Computed values

strontium molybdate (Cmcm, No. 63), p-type carriers
functional: r2SCAN + SOC
thermoelectric power at 300 K and a carrier density of 1e+18 cm⁻³: 719 μV/K
thermoelectric power at 300 K and a carrier density of 1e+19 cm⁻³: 521 μV/K
thermoelectric power at 300 K and a carrier density of 1e+20 cm⁻³: 325 μV/K
thermoelectric power at 300 K and a carrier density of 1e+21 cm⁻³: 152 μV/K

β-tin monosulfide, conduction electrons
functional: r2SCAN + SOC
remark: The undoped crystal's own electrons and holes change the coefficient by 10 μV/K or more up to 10¹⁸ per cm³ at 600 K and up to 10¹⁹ at 900 K, and the second set's often at heavier doping and lower temperature too. Those values, of which some even have their sign reversed, hang on the gap, and on giving electrons and holes the same relaxation time. r2SCAN usually makes a gap too narrow. HSE06 gives these bands a gap of 0.55 eV
thermoelectric power at 300 K and a carrier density of 1e+18 cm⁻³: -365 μV/K
thermoelectric power at 300 K and a carrier density of 1e+19 cm⁻³: -178 μV/K
thermoelectric power at 300 K and a carrier density of 1e+20 cm⁻³: -51 μV/K

Ca3TeS2 (P-3m1, No. 164), conduction electrons
functional: HSE06 + SOC
thermoelectric power at 300 K and a carrier density of 1e+18 cm⁻³: -492 μV/K
thermoelectric power at 300 K and a carrier density of 1e+19 cm⁻³: -296 μV/K
thermoelectric power at 300 K and a carrier density of 1e+20 cm⁻³: -121 μV/K
thermoelectric power at 300 K and a carrier density of 1e+21 cm⁻³: -31 μV/K

BaSrZr2O6 (Cmmm), electrons
functional: r2SCAN + SOC
thermoelectric power at 300 K and a carrier density of 1e+18 cm⁻³: -470 μV/K
thermoelectric power at 300 K and a carrier density of 1e+19 cm⁻³: -279 μV/K
thermoelectric power at 300 K and a carrier density of 1e+20 cm⁻³: -128 μV/K
thermoelectric power at 300 K and a carrier density of 1e+21 cm⁻³: -44 μV/K

BaGaSbO5 (C2/c, No. 15), conduction electrons
functional: r2SCAN + SOC
thermoelectric power at 300 K and a carrier density of 1e+18 cm⁻³: -355 μV/K
thermoelectric power at 300 K and a carrier density of 1e+19 cm⁻³: -170 μV/K
thermoelectric power at 300 K and a carrier density of 1e+20 cm⁻³: -49 μV/K

BaAuTeF (P4/nmm, No. 129), conduction electrons
functional: r2SCAN + SOC
remark: The undoped crystal's own electrons and holes change the coefficient by 10 μV/K or more up to 10¹⁸ per cm³ at 900 K, and the second set's often at heavier doping and lower temperature too. Those values hang on the gap, and on giving electrons and holes the same relaxation time. r2SCAN usually makes a gap too narrow. HSE06 gives these bands a gap of 1.33 eV
thermoelectric power at 300 K and a carrier density of 1e+18 cm⁻³: -438 μV/K
thermoelectric power at 300 K and a carrier density of 1e+19 cm⁻³: -245 μV/K
thermoelectric power at 300 K and a carrier density of 1e+20 cm⁻³: -87 μV/K

BaCaZr2O6 (Imm2, No. 44), conduction electrons
functional: HSE06 + SOC
thermoelectric power at 300 K and a carrier density of 1e+18 cm⁻³: -507 μV/K
thermoelectric power at 300 K and a carrier density of 1e+19 cm⁻³: -313 μV/K
thermoelectric power at 300 K and a carrier density of 1e+20 cm⁻³: -151 μV/K
thermoelectric power at 300 K and a carrier density of 1e+21 cm⁻³: -73 μV/K

Ba2Ca(PO4)2 (C2/m), holes
functional: r2SCAN + SOC
remark: The holes are so heavy that they may hop rather than move in bands, which the calculation assumes
thermoelectric power at 300 K and a carrier density of 1e+18 cm⁻³: 738 μV/K
thermoelectric power at 300 K and a carrier density of 1e+19 cm⁻³: 540 μV/K
thermoelectric power at 300 K and a carrier density of 1e+20 cm⁻³: 344 μV/K
thermoelectric power at 300 K and a carrier density of 1e+21 cm⁻³: 159 μV/K

eulytine-type bismuth germanate, conduction electrons
functional: r2SCAN + SOC
thermoelectric power at 300 K and a carrier density of 1e+18 cm⁻³: -678 μV/K
thermoelectric power at 300 K and a carrier density of 1e+19 cm⁻³: -480 μV/K
thermoelectric power at 300 K and a carrier density of 1e+20 cm⁻³: -280 μV/K
thermoelectric power at 300 K and a carrier density of 1e+21 cm⁻³: -80 μV/K

TaMnFeGe (F-43m, No. 216), p-type carriers
functional: HSE06 + SOC
thermoelectric power at 300 K and a carrier density of 1e+18 cm⁻³: 423 μV/K
thermoelectric power at 300 K and a carrier density of 1e+19 cm⁻³: 239 μV/K
thermoelectric power at 300 K and a carrier density of 1e+20 cm⁻³: 130 μV/K
thermoelectric power at 300 K and a carrier density of 1e+21 cm⁻³: 55 μV/K

BaCa2Si3O9 (P-1), electrons
functional: HSE06 + SOC
thermoelectric power at 300 K and a carrier density of 1e+18 cm⁻³: -390 μV/K
thermoelectric power at 300 K and a carrier density of 1e+19 cm⁻³: -200 μV/K
thermoelectric power at 300 K and a carrier density of 1e+20 cm⁻³: -61 μV/K

Sr2MgTeO6 (C2/m, No. 12), p-type carriers
functional: r2SCAN + SOC
thermoelectric power at 300 K and a carrier density of 1e+18 cm⁻³: 714 μV/K
thermoelectric power at 300 K and a carrier density of 1e+19 cm⁻³: 515 μV/K
thermoelectric power at 300 K and a carrier density of 1e+20 cm⁻³: 320 μV/K
thermoelectric power at 300 K and a carrier density of 1e+21 cm⁻³: 140 μV/K

bismuthyl nitrate (Aem2, No. 39), conduction electrons
functional: r2SCAN + SOC
thermoelectric power at 300 K and a carrier density of 1e+18 cm⁻³: -636 μV/K
thermoelectric power at 300 K and a carrier density of 1e+19 cm⁻³: -437 μV/K
thermoelectric power at 300 K and a carrier density of 1e+20 cm⁻³: -240 μV/K
thermoelectric power at 300 K and a carrier density of 1e+21 cm⁻³: -53 μV/K

In2(CN2)3 (R-3c, No. 167), p-type carriers
functional: HSE06 + SOC
thermoelectric power at 300 K and a carrier density of 1e+18 cm⁻³: 715 μV/K
thermoelectric power at 300 K and a carrier density of 1e+19 cm⁻³: 517 μV/K
thermoelectric power at 300 K and a carrier density of 1e+20 cm⁻³: 319 μV/K
thermoelectric power at 300 K and a carrier density of 1e+21 cm⁻³: 130 μV/K

Sr3Co(CN)3 (P63/m, No. 176), conduction electrons
functional: HSE06 + SOC
thermoelectric power at 300 K and a carrier density of 1e+18 cm⁻³: -476 μV/K
thermoelectric power at 300 K and a carrier density of 1e+19 cm⁻³: -281 μV/K
thermoelectric power at 300 K and a carrier density of 1e+20 cm⁻³: -110 μV/K
thermoelectric power at 300 K and a carrier density of 1e+21 cm⁻³: -28 μV/K

Ga2SbP (I-42d, No. 122), conduction electrons
functional: r2SCAN + SOC
thermoelectric power at 300 K and a carrier density of 1e+18 cm⁻³: -469 μV/K
thermoelectric power at 300 K and a carrier density of 1e+19 cm⁻³: -276 μV/K
thermoelectric power at 300 K and a carrier density of 1e+20 cm⁻³: -117 μV/K
thermoelectric power at 300 K and a carrier density of 1e+21 cm⁻³: -43 μV/K